Computed values

At the DFT-HSE06 level, a zirconium-for-lanthanum substitution in H-lanthanum orthoborate (remark: further charges may be stable) shows a transition level above valence band (+1/0) of 4.90 eV, a transition level below conduction band (+1/0) of 1.35 eV, a transition level above valence band (0/-3) of 5.60 eV and a transition level below conduction band (0/-3) of 0.66 eV.

According to DFT-HSE06, a carbon-for-oxygen substitution in high-barium disilicate (8f site at (0.24, 0.44, 0.78)) has a transition level above valence band (-1/-2) of 5.07 eV and a transition level below conduction band (-1/-2) of 1.51 eV.

At the DFT-HSE06 level, a nickel-for-magnesium substitution in double perovskite La2MgGeO6 shows a transition level above valence band (+2/+1) of 0.93 eV, a transition level below conduction band (+2/+1) of 5.07 eV, a transition level above valence band (+1/0) of 0.95 eV, a transition level below conduction band (+1/0) of 5.04 eV, a transition level above valence band (0/-1) of 5.18 eV and a transition level below conduction band (0/-1) of 0.81 eV.

According to DD-RSH-CAM, an interstitial lithium atom in gamma-elemental boron has a transition level above valence band (+1/0) of 2.07 eV and a transition level below conduction band (+1/0) of 0.04 eV.

According to DFT-HSE06, In on Hf's site next to interstitial Cu in monoclinic HfO2 [P21/c] (remark: the host may rearrange around In_Hf–Cu_i(-2)) has a transition level above valence band (0/-2) of 5.01 eV and a transition level below conduction band (0/-2) of 0.68 eV.

At the DFT-HSE06 level, a germanium-for-arsenic substitution in orpiment (arsenious sulfide) (on the 4e position, fractional coordinates 0.38, 0.18, 0.01) shows a transition level above valence band (+1/0) of 1.00 eV, a transition level below conduction band (+1/0) of 1.72 eV, a transition level above valence band (0/-1) of 1.10 eV and a transition level below conduction band (0/-1) of 1.62 eV.

According to DFT-HSE06, P on Se's site in PdSe2 [P21/c] has a transition level above valence band (+1/0) of 0.06 eV, a transition level below conduction band (+1/0) of 0.98 eV, a transition level above valence band (0/-1) of 0.53 eV and a transition level below conduction band (0/-1) of 0.51 eV.

At the DD-RSH-CAM level, a vacant tellurium site in AgInTeS [Cc] shows a transition level above valence band (+2/0) of 0.42 eV and a transition level below conduction band (+2/0) of 1.01 eV.

According to DD-RSH-CAM, a molybdenum-for-vanadium substitution in scheelite lutetium vanadate (remark: further charges may be stable) has a transition level above valence band (+1/0) of 3.81 eV and a transition level below conduction band (+1/0) of 1.56 eV.

At the DFT-HSE06 level, a ruthenium-for-tantalum substitution in B-ditantalum pentoxide shows a transition level above valence band (0/-1) of 2.28 eV, a transition level below conduction band (0/-1) of 2.42 eV, a transition level above valence band (-1/-2) of 2.99 eV, a transition level below conduction band (-1/-2) of 1.71 eV, a transition level above valence band (-2/-3) of 3.78 eV and a transition level below conduction band (-2/-3) of 0.93 eV.

According to DD-RSH-CAM, Al on Zr's site in ZrS2 [P63mc] has a transition level above valence band (+1/-1) of 0.53 eV and a transition level below conduction band (+1/-1) of 1.45 eV.

At the r2SCAN with HSE06 band edges level, an oxygen-for-nitrogen substitution in molybdenum dinitride [P6_3/mmc] shows a transition level above valence band (+1/0) of 0.79 eV, a transition level below conduction band (+1/0) of 0.79 eV, a transition level above valence band (0/-1) of 1.01 eV and a transition level below conduction band (0/-1) of 0.57 eV.

According to r2SCAN with HSE06 band edges, interstitial fluorine in Zr(PO4)F [C2/c] has a transition level above valence band (0/-1) of 0.93 eV and a transition level below conduction band (0/-1) of 5.20 eV.

At the DFT-HSE06 level, a chromium-for-tin substitution in stannic iodate [P-1] (remark: further charges may be stable) shows a transition level above valence band (+1/0) of 0.75 eV, a transition level below conduction band (+1/0) of 3.46 eV, a transition level above valence band (0/-1) of 1.11 eV and a transition level below conduction band (0/-1) of 3.10 eV.

At the DFT-r2SCAN level, Cl on C's site next to a vacancy of C in 4H-SiC [P63mc] (remark: Cl_C–v_C(+1) has rearranged away from the named sites) shows a transition level above valence band (+2/+1) of 0.95 eV.

At the r2SCAN with HSE06 band edges level, Li on Ca's site in CaAl2O4 [P21/c] (site 4e at 0.47 0.24 0.15) shows a transition level above valence band (0/-1) of 1.27 eV and a transition level below conduction band (0/-1) of 4.99 eV.

At the DFT-HSE06 level, C on O's site in Na2PdO2 [Immm] shows a transition level above valence band (+2/+1) of 0.10 eV, a transition level below conduction band (+2/+1) of 3.01 eV, a transition level above valence band (+1/0) of 0.69 eV, a transition level below conduction band (+1/0) of 2.42 eV, a transition level above valence band (0/-1) of 1.93 eV and a transition level below conduction band (0/-1) of 1.18 eV.

At the DFT-HSE06 level, Sb on Ge's site in Cu2HgGeTe2Se2 [C2] shows a transition level above valence band (+1/0) of 0.42 eV and a transition level below conduction band (+1/0) of 0.00 eV.

At the DFT-HSE06 level, B on Si's site next to N on O's site in Si2N2O [Cmc21] shows a transition level above valence band (-1/-2) of 3.74 eV and a transition level below conduction band (-1/-2) of 2.87 eV.

At the DFT-HSE06 level, interstitial V in α-V2O5 [Pmmn] (remark: further charges may be stable) shows a transition level above valence band (+5/+3) of 1.23 eV, a transition level below conduction band (+5/+3) of 2.14 eV, a transition level above valence band (+3/+2) of 1.88 eV, a transition level below conduction band (+3/+2) of 1.49 eV, a transition level above valence band (+2/+1) of 2.44 eV and a transition level below conduction band (+2/+1) of 0.93 eV.

According to DFT-HSE06, an interstitial hydrogen atom in Au2(SeO3)2(SeO4) [Cmc2_1] (remark: further charges may be stable) has a transition level above valence band (+1/0) of 2.23 eV and a transition level below conduction band (+1/0) of 0.44 eV.

At the DFT-HSE06 level, a niobium-for-titanium substitution in Zn2Ti3O8 [P4_332] (remark: further charges may be stable) shows a transition level above valence band (+1/0) of 4.04 eV and a transition level below conduction band (+1/0) of 0.37 eV.

At the r2SCAN with HSE06 band edges level, a nitrogen-for-oxygen substitution in majindeite (Mg2Mo3O8) (2a site at (0, 0, 0.05)) shows a transition level above valence band (0/-1) of 1.50 eV and a transition level below conduction band (0/-1) of 1.49 eV.

At the r2SCAN with HSE06 band edges level, interstitial nitrogen in ordered In0.25Ga0.75N [P3m1] shows a transition level above valence band (+1/0) of 1.42 eV and a transition level below conduction band (+1/0) of 0.44 eV.

At the r2SCAN with HSE06 band edges level, a terbium-for-magnesium substitution in beta-anhydrous magnesium sulfate (remark: 4f levels left out) shows a transition level above valence band (+1/-1) of 5.08 eV and a transition level below conduction band (+1/-1) of 2.76 eV.

At the DFT-HSE06 level, interstitial oxygen in Li2PdO2 [Immm] (remark: further charges may be stable) shows a transition level above valence band (0/-1) of 1.90 eV and a transition level below conduction band (0/-1) of 1.29 eV.

At the DFT-HSE06 level, C on N's site in SrMg2N2 [P-3m1] shows a transition level above valence band (+2/+1) of 0.62 eV, a transition level below conduction band (+2/+1) of 2.29 eV, a transition level above valence band (+1/0) of 0.65 eV, a transition level below conduction band (+1/0) of 2.26 eV, a transition level above valence band (0/-1) of 1.33 eV and a transition level below conduction band (0/-1) of 1.58 eV.

According to DFT-HSE06, interstitial barium in BaTe4O9 [C2/c] (remark: further charges may be stable) has a transition level above valence band (+2/0) of 2.93 eV and a transition level below conduction band (+2/0) of 1.37 eV.

According to r2SCAN with HSE06 band edges, an interstitial hydrogen atom in β-silver aluminium oxide has a transition level above valence band (+1/0) of 2.32 eV and a transition level below conduction band (+1/0) of 0.07 eV.

According to DFT-HSE06, a vacant sulfur site in silver thioaluminate [P3m1] (remark: further charges may be stable; The perfect crystal gains by a distortion that a defect or a carrier set off in another calculation, so it is probably unstable at 0 K, and these numbers are for the undistorted form) has a transition level above valence band (+2/0) of 1.77 eV and a transition level below conduction band (+2/0) of 1.08 eV.

At the DFT-r2SCAN level, a vacant selenium site paired with a lithium-for-zinc substitution in zinc monoselenide shows a transition level above valence band (+1/-1) of 1.31 eV.

According to DD-RSH-CAM, a vacant silver site in AgCdAlTe3 [Cm] has a transition level above valence band (0/-1) of 0.11 eV and a transition level below conduction band (0/-1) of 1.54 eV.